r2SCAN gives Nb4Zn in C2/m, #12 a mean atoms-in-molecules (AIM) basin volume for Nb of 17.6 Å^3 and a mean atoms-in-molecules (AIM) basin volume for Zn of 16.4 Å^3.
r²SCAN+rVV10 predicts that cubic ZrO2(110)/rhombohedral RbIO3(11-20) has an ideal work of separation (W_sep) of 1.11 J m-2, a shortest distance across the interface of 2.18 angstrom and an interfacial dipole shift of 0.03 eV.
r2SCAN gives IrInGe in P4/nmm, #129 a G of 24.6 GPa, an elastic modulus of 69.7 GPa, a transverse contraction ratio of 0.41, a density of 11 g/cc, a bulk modulus −V(∂P/∂V) of 136 GPa and a universal anisotropy factor A_U of 0.10.
r²SCAN+rVV10 gives K3TiCl7 in Cm, #8 an electron effective mass m* of 11.00 m_0.
HSE06@PBE gives GeC in R-3m, #166 a calculated band gap E_g of 1.21 eV.
r2SCAN predicts that CaTi2SnO6 in Amm2, #38 has an electron Fröhlich coupling constant of 2.61, a polaron binding energy E_pol (electron) of 204 meV, an effective mass of the electron polaron of 3.0 m_0, a stabilisation energy of the hole polaron of 206 meV and an average LO phonon energy of 77 meV.
PBEsol predicts that the (100) surface of CaPtSiGe2 in I4mm (13.1 Å film) has a D(E) averaged from about 0.2 eV below to about 0.2 eV above E_F of 0.358 states/eV per atom.
HSE06 gives Rb3CrPu2Se6 in C2/m, #12 a calculated lowest direct bandgap of 1.52 eV.
r2SCAN gives YRu2AlC in Cmcm, #63 an imaginary dielectric function ε_2 (interband only) at 0.5 eV of 57, an imaginary dielectric function ε_2 (interband only) at 0.75 eV of 40, an imaginary dielectric function ε_2 (interband only) at 1 eV of 39, an imaginary dielectric function ε_2 (interband only) at 1.25 eV of 25, an imaginary dielectric function ε_2 (interband only) at 1.5 eV of 20 and an imaginary dielectric function ε_2 (interband only) at 2 eV of 19.
a dielectric-dependent hybrid + SOC gives the interface of Ba0.5Pb0.5SnO3 with KTaO3 (substrate: BaTiO3(001)) a VBO (Ba0.5Pb0.5SnO3 − KTaO3) of 0.284 eV, a calculated band gap E_g of Ba0.5Pb0.5SnO3 of 3.15 eV and a calculated band gap E_g of KTaO3 of 3.77 eV.
r2SCAN predicts that YP2 in P21/c has an interband absorption edge of 0.99 eV, a solar absorptance at zero transmittance of 58 %, a luminous transmittance T_lum for a 10 nm thin film of 32 %, a width of the hyperbolic frequency range of 0.00 eV and an average interband dielectric loss factor ε″ over the 800–2500 nm band of 2.6.
PBE0 predicts that the La–S complex (LaHf–SO) in monoclinic HfO2 (remark: a level of La_Hf–S_O may be missing) has a pair binding energy (energy cost of separating the pair) for La_Hf^- + S_O^2+ ⇌ (La_Hf-S_O)^+ of 0.99 eV and a pair binding energy (energy cost of separating the pair) for La_Hf^- + S_O^0 ⇌ (La_Hf-S_O)^- of 0.44 eV.